Q: What does DFT-r2SCAN give for AgIrF6 [C2/m, monoclinic]?
A: The mean atomic spin moment of iridium including its induced spin density is 2 μ_B.

Task: estimate the DFT-r2SCAN result for LaYCu2O2Te2 [P4mm, tetragonal].
Answer: highest infrared-active longitudinal optical mode frequency 527 cm⁻¹

Q: What does DFT-r2SCAN give for ScZrGa4 [Immm, orthorhombic]?
A: The plasma energy is 4.31 eV, the square root of the mean-square Fermi velocity is 6.43 ×10⁵ m/s, the bulk resistivity × electron mean free path is 17.7 ×10⁻¹⁶ Ω m², the ωp,min is 3.22 eV, the largest principal plasma frequency is 5.90 eV and the ρ × λ (best axis) is 9.76 ×10⁻¹⁶ Ω m².

Task: estimate the DFT-HSE06 result for LiIn2SbTe2 [I-4m2, tetragonal] (-0.75% biaxial strain in the (110) plane).
Answer: volume per atom 33.5 Å³ per atom

Q: What does DFT-HSE06 give for garnet-type Li3Lu3Te2O12?
A: The calculated bandgap is 5.24 eV.

Q: What does r2SCAN+rVV10 give for Cs2Ag2HfS4 [C222]?
A: The enthalpy of formation is -1.23 eV atom⁻¹.

Q: What does DFT-r2SCAN give for LaCoSiN [P4/nmm, tetragonal]?
A: The bulk modulus B0 is 157 GPa.

Task: estimate the DFT-r2SCAN result for Sr2CuF8 [P-1, triclinic].
Answer: magnetic polarization J 0.078 T

Task: estimate the DFT-r2SCAN result for HfFeGa5 [P4/mmm, tetragonal].
Answer: density of states at the Fermi energy 0.36 per eV per atom

Q: What does r2SCAN+D3(BJ) give for Zr2Sn3S4Se6 [P3m1, trigonal]?
A: The density is 5.103 g/cc, the nearest-neighbor distance averaged over all atoms is 2.643 angstrom, the lattice constant a is 3.753 angstrom, the cell length c is 30.43 angstrom and the average nearest-neighbor distance at the 6-coordinate Zr site is 2.632 angstrom.

Task: estimate the r2SCAN+U result for SrNiRuO6 [C2, monoclinic].
Answer: Nv at 300 K 2.5e+20 cm^-3, valence-band separation Ev1 − Ev2 within the VBM spin channel 0.23 eV and energy separation between the spin-up and spin-down valence-band maxima 0.69 eV

Task: estimate the DFT-PBEsol result for LiS [P63/mmc] (+3% biaxial strain in the (0001) plane) (remark: doubtful).
Answer: hole eff. mass (directional harmonic avg.) 0.791 m0

Task: estimate the DFT-r2SCAN result for Sc5C [R-3m].
Answer: rigidity modulus 38 GPa and elastic modulus 96 GPa

Q: What does DFT-r2SCAN give for Sc4BiSb2 [I-42d, tetragonal]?
A: The ρλ along the worst axis is 100 ×10⁻¹⁶ Ω m² and the spin polarization P of the electric current is 94 %.

Q: What does DFT-r2SCAN give for NaY(BH4)4 [C2221, orthorhombic] (remark: signs depend on the cell's orientation)?
A: The d14 (SHG) is 0.03 pm/V.

Q: What does DFT-r2SCAN give for YNiP [P-6m2, hexagonal]?
A: The main component Vzz of the EFG tensor at Y is 0.09 ×10²¹ V/m², the EFG asymmetry (Y) is 0.00, the main component Vzz of the EFG tensor at Ni is 4.23 ×10²¹ V/m², the EFG asymmetry (Ni) is 0.00, the modulus of the nickel nuclear quadrupole coupling e²Qq/h is 16.6 MHz and the highest Ni NQR frequency is 8.28 MHz.

Q: What does DFT-HSE06 give for Al5BNP3As2 [Pm] (+1% biaxial strain in the (100) plane)?
A: The longest N–X distance (X = first-shell neighbor) is 1.563 angstrom and the strain component in the direction normal to (100) is -0.599 %.

Task: estimate the r2SCAN with HSE06 band edges result for the H interstitial in Li3P7 [P212121, orthorhombic] (remark: further charges may be stable).
Answer: (1+/1-) transition level above the valence band 1.36 eV and (1+/1-) transition level below the conduction band 1.18 eV

Q: What does r2SCAN+rVV10 give for MoVSe4 [P-6m2]?
A: The magnetization M is 0.17 μB per atom.

Task: estimate the r2SCAN+U shifted to the HSE06 gap result for CrTa2O6 [P-1].
Answer: refractive index at 589 nm in a direction 12° from the b axis 1.11, index of refraction at 13° to the a-axis for a wavelength of 589 nm 1.14 and refractive index along c* at a wavelength of 589 nm 2.69

Q: What does r2SCAN shifted to the HSE06 gap give for K3BaCu7S6 [C2/m]?
A: The static index of refraction (electronic only) is 2.50, the ε_inf is 6.26, the real part of the complex refractive index at 589 nm is 2.80, the long-wavelength Δn is 0.268, the birefringence at a wavelength of 589 nm is 0.424 and the photon energy hν at the 1 per micron onset of direct absorption is 1.16 eV.

Task: estimate the DFT-PBEsol result for Co3Tl2O8 [C2/m].
Answer: isotropic Poisson ratio (VRH) 0.336, longitudinal wave velocity of the polycrystalline aggregate 5.293 km/s, polycrystalline transverse sound velocity 2.634 km/s and Debye temperature from elastic constants 395.3 K

Task: estimate the r2SCAN+rVV10 result for a tetragonal bismuth oxybromide (001)/cubic MgSe2 (100) junction.
Answer: separation work 0.204 J m⁻², minimum atom–atom distance between film and substrate 3.32 angstrom and interface dipole barrier -0.0935 eV

Q: What does DFT-r2SCAN give for Ti4MoRh3 [I4/mmm]?
A: The plasma energy is 3.72 eV, the square root of the mean-square Fermi velocity is 3.77 ×10⁵ m/s, the bulk resistivity × electron mean free path is 14.2 ×10⁻¹⁶ Ω m², the ωp,min is 3.00 eV, the largest principal plasma frequency is 4.03 eV and the ρ × λ (best axis) is 12.0 ×10⁻¹⁶ Ω m².